First-principles data

SrCr2(SeO3)4 (P2/m)
functional: r²SCAN+U
elastic stiffness constant C$_{44}$: 30.1 GPa
elastic stiffness constant C$_{55}$: 45.0 GPa
elastic stiffness constant C$_{66}$: 26.7 GPa
elastic stiffness constant C$_{15}$: -15.0 GPa
elastic stiffness constant C$_{25}$: 1.0 GPa
elastic stiffness constant C$_{35}$: 9.6 GPa

TiCo$_{3}$ (Fm-3m, no. 225)
functional: HSE06
remark: doubtful
magnetization M: 0.99 Bohr magnetons per atom

RbLaO$_{2}$ (R-3m, no. 166)
functional: PBEsol
average electron effective mass: 0.68 m0

Ba$_{3}$Sc$_{2}$H$_{2}$O$_{5}$ (I4/mmm, no. 139)
functional: r2SCAN
max. phonon frequency: 875 cm⁻¹
maximum ω$_{LO}$(Γ): 875 cm⁻¹
phonon band centre: 335 cm⁻¹
Debye temperature from the mean phonon frequency: 643 K
width of the widest forbidden frequency range between phonon bands: 0 cm⁻¹
zero-point energy (ZPE): 62.3 meV/atom

Al$_{2}$UO$_{6}$ (C2/m, no. 12)
functional: r2SCAN
E above hull: 28 meV/atom
E$_{coh}$: 6.55 eV per atom
ρ: 6.70 g/cm^3
SOC-corrected formation energy: -3.276 eV per atom

K$_{4}$PoO$_{4}$ (P-1, no. 2)
functional: r2SCAN
minimum polonium–oxygen bond distance d$_{min}$: 2.01 Å
minimum potassium–oxygen bond distance d$_{min}$: 2.60 Å

Mg$_{2}$AuGa (P2$_{1}$/m, no. 11)
functional: r2SCAN
worst-axis resistivity scaling figure of merit ρ$_{0}$ × λ: 17.6 ×10⁻¹⁶ Ω m²

SrHf$_{4}$S$_{8}$ (R-3m, no. 166)
functional: r2SCAN
avg. Bader charge (Sr): 1.58 e
avg. Bader charge (Hf): 2.12 e
avg. Bader charge (S): -1.26 e

TiNBr on Mo0.25W0.75Te2
functional: HSE06 with r²SCAN's spin-orbit shift
remark: unreliable, as it has next to no gap
calculated energy gap of Mo$_{0.25}$W$_{0.75}$Te$_{2}$: 1.223 eV
calculated energy gap of TiNBr: 1.597 eV

Tl$_{2}$Cu$_{2}$SiTe$_{4}$ (Ibam, no. 72)
functional: r²SCAN+rVV10
formation energy: -0.17 eV per atom

Ba$_{3}$Sc$_{2}$O$_{5}$S (P4/mmm, no. 123), p-type conduction
functional: HSE06+SOC
maximum PF/τ at room temperature with a Seebeck coefficient of at least 100 μV/K in magnitude: 7.3 ×10¹⁰ W/(m K² s)

zinc-blende GaAs (F-43m), S on As's site next to Se on As's site
functional: HSE06
remark: the host may rearrange around S_As–Se_As(0)
metastable (+/0) CTL above the VBM: 0.73 eV
metastable (+/0) CTL below the CBM: 0.62 eV

YAsTe (P4/nmm)
functional: HSE06
formation energy: -1.33 eV per atom

GeAsSe (Pnna)
functional: r²SCAN+rVV10
formation energy: -0.20 eV per atom

Hf$_{2}$Zn$_{3}$Ga (Pmm2, no. 25)
functional: r2SCAN
interband part of Im ε(ω) at a photon energy of 0.5 eV: 31
interband part of Im ε(ω) at a photon energy of 0.75 eV: 26
interband part of Im ε(ω) at a photon energy of 1 eV: 22
interband part of Im ε(ω) at a photon energy of 1.25 eV: 23
interband part of Im ε(ω) at a photon energy of 1.5 eV: 25
interband part of Im ε(ω) at a photon energy of 2 eV: 17

Ba$_{2}$CuZnO$_{4}$ (P4/mmm, no. 123)
functional: HSE06
clamped-ion dielectric permittivity ε(∞): 3.93
RI: 1.98
linear birefringence: 0.026
below-bandgap Fresnel reflectance: 0.109
electronic polarizability: 16.5 Å³ per formula unit